Simulation summary

CuIr2O5 in Pc was studied in PET-OMat, harmonic, on a structure that the potential relaxed and DFT didn't, where its lowest zone-center optical phonon frequency (MLIP, imaginary shown as negative) equals 12 cm⁻¹, its ML-potential frequency of the top Gamma-point phonon excluding the LO shift equals 717 cm⁻¹, its lowest vibrational wavenumber among modes that double the unit cell (machine-learned force field, negative when imaginary) equals 4 cm⁻¹, its largest imaginary phonon frequency from a machine-learning potential (given as negative, 0 if none) equals 0 cm⁻¹, its MLIP maximum phonon frequency equals 731 cm⁻¹ and its first moment of the normalised phonon DOS from a machine-learned potential equals 378 cm⁻¹.

Within a learned potential, harmonic, on a structure that the potential relaxed and DFT didn't, NaHgBeInTe4 in I-4 is found to have a lowest zone-center optical phonon frequency (MLIP, imaginary shown as negative) of 33 cm⁻¹, a ML-potential frequency of the top Gamma-point phonon excluding the LO shift of 445 cm⁻¹, a lowest vibrational wavenumber among modes that double the unit cell (machine-learned force field, negative when imaginary) of 22 cm⁻¹, a largest imaginary phonon frequency from a machine-learning potential (given as negative, 0 if none) of 0 cm⁻¹, a MLIP maximum phonon frequency of 452 cm⁻¹ and a first moment of the normalised phonon DOS from a machine-learned potential of 148 cm⁻¹.